Computed values

[PBEsol] Li4Zn4P3N (P-43m) (remark: doubtful: the gap is so narrow that the bands may be inverted): CBM effective mass = 0.09 mₑ
[RPBE] InPS4 (I-4): CBM effective mass = 0.39 mₑ
[PBEsol] rutile tin dioxide (P42/mnm), +1.5% biaxial strain in the (001) plane: CBM effective mass = 0.18 mₑ [measured: unstrained SnO2 (rutile, P42/mnm): electron mass = 0.24 m_e]
[LDA] NaCl-type cesium fluoride: CBM effective mass = 0.57 mₑ
[PBE] cadmium diarsenide (I4122), at 1.5 GPa (remark: doubtful: the gap is so narrow that the bands may be inverted): CBM effective mass = 0.19 mₑ [measured: CdAs2 (I4122) at ambient pressure: electron mass = 0.2 m_e]
[PBE+D3(BJ)] 2H-tin disulfide, -1% biaxial strain in the (0001) plane: CBM effective mass = 0.38 mₑ
[PBEsol+SOC] antifluorite sodium oxide: CBM effective mass = 0.32 mₑ
[SCAN] α-KHF2 (I4/mcm): CBM effective mass = 0.57 mₑ
[PBEsol] Sr2TiSnO6 (P4/mmm) (remark: doubtful): CBM effective mass = 1.79 mₑ
[PBEsol] wurtzite AlN (P63mc), +1.5% biaxial strain in the (0001) plane: CBM effective mass = 0.29 mₑ
[PBEsol] cubic potassium antimonide: CBM effective mass = 0.12 mₑ
[GLLB-SC] MgZn2O3 (I-4m2), +3% uniaxial strain along [001]: CBM effective mass = 0.32 mₑ
[PBEsol+D3] rutile magnesium fluoride (P42/mnm), +1% uniaxial strain along [001]: CBM effective mass = 0.51 mₑ
[optB86b-vdW] HfTi3O8 (C2/m), +1.5% uniaxial strain along [001] (remark: doubtful): CBM effective mass = 0.97 mₑ
[PBE+D3(BJ)] Si2GeO6 (C222), +2% biaxial strain in the (010) plane, other dimensions held: CBM effective mass = 0.54 mₑ
[r2SCAN] iron metagermanate (P-1): CBM effective mass = 6.50 mₑ
[PBEsol] Ba2PCl (R-3m): CBM effective mass = 0.46 mₑ
[PBE] indium phosphide, -3% uniaxial strain along [001]: CBM effective mass = 0.04 mₑ [measured: unstrained InP (F-43m): electron mass = 0.077 m_e (at Γ)]
[PBE] InAlO3 (R3m), +2.4% biaxial strain in the (0001) plane, other dimensions held: CBM effective mass = 0.23 mₑ
[GLLB-SC] AlSb (F-43m), +2.25% uniaxial strain along [111], other dimensions held: CBM effective mass = 0.38 mₑ [measured: unstrained AlSb (zincblende, F-43m): electron mass = 0.29 m_e (conductivity)]
[PBEsol] MgZnSe2 (P3m1), +2% biaxial strain in the (0001) plane, other dimensions held: CBM effective mass = 0.12 mₑ
[SCAN] cubic strontium fluoride, at 15 GPa: CBM effective mass = 0.52 mₑ
[PBE] cubic perovskite potassium tantalate, -3.6% biaxial strain in the (001) plane, other dimensions held: CBM effective mass = 0.38 mₑ [measured: unstrained KTaO3 (perovskite, Pm-3m): electron mass = 0.8 m_e (density-of-states, Seebeck coefficient)]
[r2SCAN] Zr2Pd2InSb (I-42d): CBM effective mass = 0.62 mₑ
[rSCAN] ScGa2AlN4 (P-42m): CBM effective mass = 0.28 mₑ
[PBE] cubic perovskite CsHgF3: CBM effective mass = 0.34 mₑ
[WC] ScAlN2 (R-3m): CBM effective mass = 0.36 mₑ
[optB88-vdW] GaBP2 (R3m): CBM effective mass = 0.33 mₑ
[PBE] LiAg2Cu2Cl5 (Cm): CBM effective mass = 0.38 mₑ
[PBE+D4] cubic boron arsenide (F-43m), +2% biaxial strain in the (001) plane: CBM effective mass = 0.30 mₑ
[mBJ] zinc-blende SiGe (F-43m), at 2 GPa: CBM effective mass = 0.29 mₑ
[PBEsol] LiBeSb (P4/nmm) (remark: doubtful): CBM effective mass = 0.64 mₑ